DFT results

compound; space group; case; functional; remark; result; experiment
orthorhombic Sc3AuZn; Cmcm; -; DFT-r2SCAN; -; "convex hull distance ΔE_hull 85 meV/atom; cohesive energy 3.90 eV per atom; total density of states (TDOS) at EF 0.56 per eV per atom; bare electronic specific heat coefficient γ 6.55 mJ/(mol K²); density 6.55 g/cm3; formation enthalpy with spin-orbit coupling -0.525 eV per atom"; -
tetragonal Ca5Mg3; P4/mmm; -; DFT-r2SCAN; -; "convex hull distance ΔE_hull 18 meV/atom; cohesive energy 2.00 eV per atom; total density of states (TDOS) at EF 0.90 per eV per atom; bare electronic specific heat coefficient γ 16.96 mJ/(mol K²); density 1.65 g/cm3"; -
TaVRuGa; F-43m; -; DFT-r2SCAN; -; "convex hull distance ΔE_hull 11 meV/atom; cohesive energy 5.90 eV per atom; total density of states (TDOS) at EF 0.11 per eV per atom; bare electronic specific heat coefficient γ 1.00 mJ/(mol K²); density 11.21 g/cm3; formation enthalpy with spin-orbit coupling -0.462 eV per atom"; -
amorphous Al2O3-SiO2-TiO2-BaO (molar ratio 29:45.2:16.8:9); -; -; r²SCAN+rVV10; a learned potential made the glass; "vibrational entropy at 300 K 1.85 k_B per atom; zero-point energy per atom 91.6 meV/atom"; -
ZrPd8; I4/mmm; -; PBEsol+DMFT; -; electronic specific heat coefficient Cel/T 13.995 mJ/(mol K²); -
tetragonal NbCu3; I4/mmm; -; DFT-PBEsol; -; "lowest Γ-point phonon frequency excluding acoustic modes (imaginary reported as negative) 174.0 cm⁻¹; mean linear thermal expansivity at 300 K 11.24 ppm/K; Grüneisen parameter at 300 K 2.072; heat capacity at 300 K under constant pressure 96.96 J/(mol K); entropy at 298.15 K 134.92 J/(mol K)"; -
triclinic Sc3NbMn8; P1; -; DFT-r2SCAN; -; "convex hull distance ΔE_hull 22 meV/atom; cohesive energy 3.79 eV per atom; total density of states (TDOS) at EF 0.85 per eV per atom; bare electronic specific heat coefficient γ 24.1 mJ/(mol K²); density 5.65 g/cm3"; -
CrAu8; I4/mmm; -; DFT-r2SCAN; -; "convex hull distance ΔE_hull 8 meV/atom; cohesive energy 3.47 eV per atom; total density of states (TDOS) at EF 0.29 per eV per atom; bare electronic specific heat coefficient γ 6.21 mJ/(mol K²); density 17.33 g/cm3; formation enthalpy with spin-orbit coupling -0.041 eV per atom"; -
orthorhombic ScZr2NiAg2Al3; Amm2; -; DFT-r2SCAN; -; "convex hull distance ΔE_hull 84 meV/atom; cohesive energy 4.50 eV per atom; total density of states (TDOS) at EF 0.70 per eV per atom; bare electronic specific heat coefficient γ 14.94 mJ/(mol K²); density 6.06 g/cm3"; -
tetragonal NaAg2BiO4; P4/nmm; -; DFT-r2SCAN; -; "convex hull distance ΔE_hull 46 meV/atom; cohesive energy 3.37 eV per atom; total density of states (TDOS) at EF 0.24 per eV per atom; bare electronic specific heat coefficient γ 4.48 mJ/(mol K²); density 6.90 g/cm3; formation enthalpy with spin-orbit coupling -0.771 eV per atom"; -
hexagonal La3Pt2In3; P-62m; -; DFT-r2SCAN; -; "convex hull distance ΔE_hull 42 meV/atom; cohesive energy 4.75 eV per atom; total density of states (TDOS) at EF 0.65 per eV per atom; bare electronic specific heat coefficient γ 12.32 mJ/(mol K²); density 9.03 g/cm3; formation enthalpy with spin-orbit coupling -0.942 eV per atom"; -
hexagonal Co2TiGe; P6_3/mmc; -; DFT-r2SCAN; -; "convex hull distance ΔE_hull 159 meV/atom; cohesive energy 4.85 eV per atom; total density of states (TDOS) at EF 0.37 per eV per atom; bare electronic specific heat coefficient γ 3.52 mJ/(mol K²); density 7.59 g/cm3"; -
amorphous B40Ir10W50; -; -; DFT-r2SCAN; a learned potential made the glass; "vibrational entropy at 300 K 3.09 k_B per atom; zero-point energy per atom 56.7 meV/atom"; -
hexagonal tungsten diselenide (WSe2); P-6m2; -; r²SCAN+rVV10; -; "heat capacity at 50 K and constant volume 16.5 J/(mol K); heat capacity at 100 K and constant volume 42.0 J/(mol K); heat capacity at 200 K and constant volume 63.3 J/(mol K); heat capacity at 298 K and constant volume 69.3 J/(mol K); heat capacity at 600 K and constant volume 73.5 J/(mol K); heat capacity at 1000 K and constant volume 74.4 J/(mol K)"; WSe2 (P63/mmc): heat capacity = 72.6 J/(mol K) (298.15 K)
monoclinic La8CoIrAu2; P2/m; -; DFT-r2SCAN; -; "convex hull distance ΔE_hull 91 meV/atom; cohesive energy 4.60 eV per atom; total density of states (TDOS) at EF 1.12 per eV per atom; bare electronic specific heat coefficient γ 31.6 mJ/(mol K²); density 7.66 g/cm3; formation enthalpy with spin-orbit coupling -0.435 eV per atom"; -
tetragonal SrAu2GaGe; P4/nmm; -; DFT-r2SCAN; -; "convex hull distance ΔE_hull 0.0 meV/atom; cohesive energy 3.66 eV per atom; total density of states (TDOS) at EF 0.41 per eV per atom; bare electronic specific heat coefficient γ 4.80 mJ/(mol K²); density 9.73 g/cm3; formation enthalpy with spin-orbit coupling -0.606 eV per atom"; -
monoclinic TaVO5; P2_1/c; -; a learned potential, harmonic, on a structure that the potential relaxed and DFT didn't; -; "upper-to-lower edge frequency ratio of the lowest phonon band gap (machine-learning potential, 1 if no gap) 1.41; zero-point energy from a machine-learned potential 71.6 meV/atom; vibrational contribution to the entropy at T = 298 K (ML potential) 147.7 J/(mol K)"; -
monoclinic Ca2FeRu3Si2P2; C2; -; PBEsol+DMFT; -; electronic specific heat coefficient Cel/T 16.50 mJ/(mol K²); -
orthorhombic La4Ni2Ag; Cmcm; -; DFT-r2SCAN; -; "convex hull distance ΔE_hull 70 meV/atom; cohesive energy 4.16 eV per atom; total density of states (TDOS) at EF 0.80 per eV per atom; bare electronic specific heat coefficient γ 13.16 mJ/(mol K²); density 6.57 g/cm3"; -
orthorhombic Nb12In3Si; Pmmm; -; DFT-r2SCAN; -; "convex hull distance ΔE_hull 55 meV/atom; cohesive energy 5.70 eV per atom; total density of states (TDOS) at EF 1.36 per eV per atom; bare electronic specific heat coefficient γ 51.2 mJ/(mol K²); density 8.49 g/cm3"; -
InAl2PAs2; P3m1; -; PET-OMAD-S (machine-learned potential); -; "lowest Γ-point phonon frequency excluding acoustic modes (imaginary reported as negative) 44.31 cm⁻¹; mean linear thermal expansivity at 300 K 3.109 ppm/K; linear thermal expansion coefficient perpendicular to the c axis at 300 K 3.139 ppm/K; c-axis coefficient of thermal expansion (CTE) at 300 K 3.047 ppm/K; Grüneisen parameter at 300 K 0.394; heat capacity at 300 K under constant pressure 134.40 J/(mol K)"; -
tetragonal ScZr4TiSi4; P4/m; -; PBEsol+DMFT; -; electronic specific heat coefficient Cel/T 30.15 mJ/(mol K²); -
tetragonal GaAlSb2; P-4m2; -; DFT-r2SCAN; -; "lowest Γ-point phonon frequency excluding acoustic modes (imaginary reported as negative) 64.35 cm⁻¹; mean linear thermal expansivity at 300 K 5.653 ppm/K; linear thermal expansion coefficient perpendicular to the c axis at 300 K 5.619 ppm/K; c-axis coefficient of thermal expansion (CTE) at 300 K 5.720 ppm/K; Grüneisen parameter at 300 K 0.703; heat capacity at 300 K under constant pressure 93.24 J/(mol K)"; -
tetragonal W4MoC4; I4/m; cell parameters taken from Ta4MoC4; PBEsol+DMFT; -; electronic specific heat coefficient Cel/T 11.178 mJ/(mol K²); -